Calculated properties

When tetragonal V4CrMn intermetallic (P4/mmm) is calculated with r2SCAN, the unit cell volume is 73.91 Å³ and the number of formula units Z is 1.
We ran RPBE on Ge4Te3S (Pm-3m) and found that its unit cell volume is 209.8 Å³ and its number of atoms in the cell is 8.
We ran r2SCAN on tetragonal rhodium palladium hydride (Rh2PdH2) (I4/mmm) and found that its unit cell volume (Z = 2) is 95.40 Å³ and its volume per atom is 9.540 Å³.
We ran PET-MAD-S 1.6 (machine-learned potential) on zinc-blende gallium(III) antimonide and found that its unit cell volume (Z = 4) is 231.2 Å³ and its volume per atom is 28.90 Å³.
We ran vdW-DF3-opt1 on tetragonal elemental bromine (Br) (I4/mmm) and found that its unit cell volume (2 atoms) is 55.54 Å³ and its volume per atom is 27.77 Å³.
We ran PBE on orthorhombic hafnium zirconium niobium oxide (Hf2ZrNbO8) (Pmm2) and found that its unit cell volume (12 atoms) is 134.2 Å³.
When rhombohedral Co6HgSn intermetallic (R-3m) is calculated with SevenNet-l3i5 (machine-learned potential), the unit cell volume (hexagonal axes) is 314.3 Å³ and the number of formula units Z is 3.
We ran revPBE on orthorhombic lutetium nickel silicide (Lu2Ni3Si5) (Ibam) and found that its unit cell volume is 597.8 Å³, its number of formula units Z is 4 and its volume per atom is 14.94 Å³.
We ran r2SCAN on monoclinic copper scandium sulfide (CuSc5S4) (C2/m) and found that its unit cell volume is 357.8 Å³ and its number of formula units Z is 2.
When IrSn4 (P3121) is calculated with r2SCAN, the unit cell volume is 349.9 Å³ and the number of atoms in the cell is 15.
When Ba2ScBiTi2O9 (Cmmm) is calculated with r2SCAN, the unit cell volume (30 atoms) is 388.0 Å³.
When NiWO4 (P2/c) is calculated with r2SCAN+rVV10, the unit cell volume (Z = 2) is 125.9 Å³ and the volume per atom is 10.49 Å³.
We ran SG4 on cubic Sr6SnPbNF (F-43m) and found that its unit cell volume is 1123 Å³, its number of formula units Z is 4 and its volume per atom is 28.07 Å³.
When tetragonal Sr3Lu2O5Te (P4/mmm) is calculated with PBEsol, the unit cell volume is 203.8 Å³, the number of formula units Z is 1 and the volume per atom is 18.52 Å³.
When tetragonal manganese iron arsenide (Mn4FeAs4) (I4/m) is calculated with r2SCAN, the unit cell volume (18 atoms) is 302.6 Å³.
We ran r2SCAN on orthorhombic V3W13 intermetallic (Amm2) and found that its unit cell volume is 492.8 Å³ and its number of atoms in the cell is 32.